Formula, Space group, System, measured, Functional, Result
AlB2-type MnB2, #191, -, "Debye temperature 632 K (calorimetric, low-temperature specific heat)", PBE0, Debye temperature 912 K
ordered In0.75Al0.25P, #121, -, -, r2SCAN with spin-orbit coupling, linear spin-splitting coefficient at the conduction band minimum (r2SCAN) 0.00 eV Å; Rashba contribution to the spin texture at the conduction band edge (r2SCAN) 0.00 %; valley splitting at the valence band maximum (r2SCAN) 0.000 meV
intermetallic Nb6InSn, #38, -, -, r²SCAN, "ħω_p (intraband, unscreened) 2.99 eV; lowest unscreened intraband plasma energy over electric-field directions 2.35 eV; energy of the lowest plasmon mode 19.48 eV; αs (opaque sample) 41 %; VLT (10 nm film) 20 %; hyperbolic bandwidth 0.00 eV"
yttrium tantalum oxide (Y3TaO7), #63, -, -, r²SCAN, elastic constant C44 106 GPa; elastic constant C55 103 GPa; elastic constant C66 87.9 GPa
calcium bismuth oxide (Ca5Bi3O12), #189, -, -, r²SCAN, VLT (10 nm film) 96 %; hyperbolic bandwidth 0.27 eV; absorptive part ε2 of the interband dielectric function averaged from 800 to 2500 nm 0.12
Co5Ni, Cmmm, +0.8% uniaxial strain along [100], -, r²SCAN, electronic density of states near the Fermi level (within about 0.2 eV) 0.855 states/eV per atom; degree of spin polarisation around EF -69.58 %; highest spin magnetic moment among all atomic sites 1.976 μB; E_strain 0.408 meV/atom; uniaxial stress (tension positive) 1.144 GPa
P63/mmc CuAlO2(10-10) on C2/m Al2O3(100), -, -, -, r2SCAN+rVV10 with HSE06 band edges, valence band offset Ev(CuAlO2) − Ev(Al2O3) 1.88 eV; conduction band offset Ec(CuAlO2) − Ec(Al2O3) -1.26 eV
BaZrO3, Imma, holes, -, HSE06+SOC, highest power factor normalised by the relaxation time at 300 K 35 ×10¹⁰ W/(m K² s); highest power factor normalised by the relaxation time at 600 K 67 ×10¹⁰ W/(m K² s); highest power factor normalised by the relaxation time at 900 K 85 ×10¹⁰ W/(m K² s)